Simulation summary

Within r²SCAN, the point defect V_Al^{0} (next to 3 As and 1 Sb) in ordered Ga0.5Al0.5As0.5Sb0.5 (P3m1) (36-atom supercell, referenced to the pure elements) is found to have a formation energy E_f of 3.80 eV.
Within r²SCAN, a neutral Sn vacancy in LaNi5Sn (P63/mmc) (Sn-rich) (remark: ends as Ni on Sn's site beside a vacancy of Ni) is found to have a formation energy E_f of 1.53 eV.
Within HSE, the point defect H_i^{0} in alpha-SrGeP2O8 (48-atom supercell, referenced to the pure elements) is found to have a formation energy E_f of 2.23 eV.
A neutral Sr vacancy in BaSrTa2O7 (Immm) (site 2d at 0.5 0 0.5, Sr-rich) was studied in r²SCAN, where its formation energy E_f equals 9.69 eV.
The point defect V_Cs^{0} in CsCrTe2 (R3m) (28-atom supercell, referenced to the pure elements) was studied in LDA (remark: doubtful: it includes the strain energy of another functional's geometry), where its formation energy E_f equals 2.07 eV.
Within SCAN+rVV10, the point defect P_Sb^{0} (site 2 of 5) in In6PSb5 (Cm) (36-atom supercell, referenced to the pure elements) (remark: doubtful: it includes the strain energy of another functional's geometry) is found to have a formation energy E_f of 0.07 eV.
Within r2SCAN+D3(BJ)-ATM, the point defect V_In^{0} (site 2 of 2) in In2Ga5Sb7 (R3m) (42-atom supercell, referenced to the pure elements) (remark: doubtful: it includes the strain energy of another functional's geometry) is found to have a formation energy E_f of 2.02 eV.
The point defect Y_i^{0} in CaYZn4 (Immm) (24-atom supercell, referenced to the pure elements) was studied in GAM (remark: doubtful: it includes the strain energy of another functional's geometry), where its formation energy E_f equals 2.28 eV.
Within optB88-vdW, a neutral Al-on-Ru antisite (next to 8 Al) in TiRu3Al2 (P4/mmm) (24-atom cell, from the pure elements) (remark: doubtful: it includes the strain energy of another functional's geometry) is found to have a formation energy E_f of 0.33 eV.
Within r2SCAN+rVV10, the point defect V_Bi^{0} (next to 3 Ca and 4 Zn) in Ca2Zn2Bi3 (P-1) (28-atom supercell, referenced to the pure elements) is found to have a formation energy E_f of 1.76 eV.
Within GGA-PBEsol, the point defect V_Ga^{0} in UPdGa (P31m) (27-atom supercell, referenced to the pure elements) is found to have a formation energy E_f of 2.22 eV.
A neutral Co vacancy (next to 4 Al, 4 Co, 3 Ni and 1 Pt) in Co4PtNiAl2 (C2/m) (32-atom cell, from the pure elements) was studied in HSE (remark: doubtful: it includes the strain energy of another functional's geometry), where its formation energy E_f equals 1.08 eV.
The point defect V_La^{0} (site 3 of 5) in La14YAl (P4/mmm) (32-atom supercell, referenced to the pure elements) was studied in GGA-PBEsol, where its formation energy E_f equals 1.53 eV.
Within r²SCAN, a neutral O vacancy in Ba2LuTaO6 (Fm-3m) (O-rich) is found to have a formation energy E_f of 6.93 eV.
Within GGA-PBEsol, a neutral Mn-on-Si antisite in WMn2Si (P4/mmm) (32-atom cell, from the pure elements) is found to have a formation energy E_f of 1.00 eV.
The point defect V_Pt^{0} in Ta2PtAl3 (R-3m) (24-atom supercell, referenced to the pure elements) was studied in LDA (remark: doubtful: it includes the strain energy of another functional's geometry), where its formation energy E_f equals 3.38 eV.
The point defect V_S^{0} in BiSbS3 (Pnma) (S-rich chemical potential, lattice site 4c, frac. coords. [0.38, 0.25, 0.56]) was studied in r2SCAN+rVV10, where its formation energy E_f equals 1.78 eV.
Within r²SCAN, the point defect V_Gd^{0} in Gd3YO6 (R-3) (Gd-rich) is found to have a formation energy E_f of 13.75 eV.
A neutral Sn vacancy in SnGeO4 (Cmmm) (Sn-rich) was studied in r²SCAN, where its formation energy E_f equals 11.04 eV.
The point defect Cu_Ni^{0} (site 2 of 2) in PtNi2CuAl4 (Pmmm) (32-atom supercell, referenced to the pure elements) was studied in HSE (remark: doubtful: it includes the strain energy of another functional's geometry), where its formation energy E_f equals 1.01 eV.
Within SevenNet-0 (machine-learned potential), the point defect V_W^{0} (site 6 of 6) in ZrTaW14 (Cmmm) (32-atom supercell, referenced to the pure elements) is found to have a formation energy E_f of 2.51 eV.
Within r2SCAN+D3(BJ), the point defect V_Sc^{0} (site 1 of 2) in ordered Sc0.5Ga0.25Al0.25N (Pm) (32-atom supercell, referenced to the pure elements) is found to have a formation energy E_f of 9.74 eV.
The point defect Sn_i^{0} in TiSnTaS6 (Cm) (27-atom supercell, referenced to the pure elements) was studied in r2SCAN+D3(BJ), where its formation energy E_f equals 1.01 eV.
A neutral Si-on-Co antisite in Hf3Co2Ni4Si6 (C2/m) (45-atom cell, from the pure elements) was studied in GGA-PBEsol, where its formation energy E_f equals 1.36 eV.